Simulation summary

orthorhombic LaCoSi$_{2}$ (Cmcm) was studied in PBEsol+DMFT, where its long-time d-shell moment in the paramagnet (maximum over sites) equals 0.121 Bohr magnetons, its maximum equal-time d-shell moment equals 1.365 Bohr magnetons and its effective mass enhancement equals 1.205. tetragonal Ba$_{2}$CuAuO$_{4}$ (P4/mmm) (-2% biaxial strain in the (100) plane) was studied in PBEsol+DMFT, where its long-time d-shell moment in the paramagnet (maximum over sites) equals 0.019 Bohr magnetons, its maximum equal-time d-shell moment equals 0.488 Bohr magnetons and its effective mass enhancement equals 1.002. tetragonal ordered Mo$_{2.5}$W$_{0.5}$Co (P$\bar{4}$m2) was studied in PBEsol+DMFT, where its long-time d-shell moment in the paramagnet (maximum over sites) equals 0.525 Bohr magnetons, its maximum equal-time d-shell moment equals 1.765 Bohr magnetons and its effective mass enhancement equals 1.429. Within PBEsol+DMFT, B2 cobalt monosilicide is found to have a long-time d-shell moment in the paramagnet (maximum over sites) of 0.260 Bohr magnetons, a maximum equal-time d-shell moment of 1.313 Bohr magnetons and an effective mass enhancement of 1.443. MnPt5 (Cmmm) (-1% biaxial strain in the (010) plane) was studied in PBEsol+DMFT, where its long-time d-shell moment in the paramagnet (maximum over sites) equals 3.990 Bohr magnetons and its maximum equal-time d-shell moment equals 4.092 Bohr magnetons. Within PBEsol+DMFT, tetragonal PdCoIn$_{4}$ (P4/mmm) is found to have a long-time d-shell moment in the paramagnet (maximum over sites) of 0.395 Bohr magnetons, a maximum equal-time d-shell moment of 1.427 Bohr magnetons and an effective mass enhancement of 1.418. Mn4Al3 (I4/mmm) was studied in PBEsol+DMFT, where its long-time d-shell moment in the paramagnet (maximum over sites) equals 0.439 Bohr magnetons, its maximum equal-time d-shell moment equals 2.074 Bohr magnetons and its effective mass enhancement equals 1.515. Within PBEsol+DMFT, rhombohedral ScCuO$_{3}$ (R$\bar{3}$c) is found to have a long-time d-shell moment in the paramagnet (maximum over sites) of 0.145 Bohr magnetons, a maximum equal-time d-shell moment of 0.964 Bohr magnetons and an effective mass enhancement of 1.382. orthorhombic YRh$_{2}$B$_{2}$ (Fddd) was studied in PBEsol+DMFT, where its long-time d-shell moment in the paramagnet (maximum over sites) equals 0.028 Bohr magnetons, its maximum equal-time d-shell moment equals 1.250 Bohr magnetons and its effective mass enhancement equals 1.032. trigonal Ti$_{3}$VS$_{3}$Se$_{5}$ (P3m1) (+3% uniaxial strain along [1-100]) was studied in PBEsol+DMFT, where its long-time d-shell moment in the paramagnet (maximum over sites) equals 0.665 Bohr magnetons, its maximum equal-time d-shell moment equals 1.884 Bohr magnetons and its effective mass enhancement equals 1.607. Within PBEsol+DMFT, MoSnSSe3 (P3m1) is found to have a long-time d-shell moment in the paramagnet (maximum over sites) of 0.045 Bohr magnetons, a maximum equal-time d-shell moment of 1.805 Bohr magnetons and an effective mass enhancement of 1.018. Within PBEsol+DMFT, orthorhombic NiFeCo$_{6}$ (Cmmm) is found to have a long-time d-shell moment in the paramagnet (maximum over sites) of 1.752 Bohr magnetons and a maximum equal-time d-shell moment of 2.355 Bohr magnetons.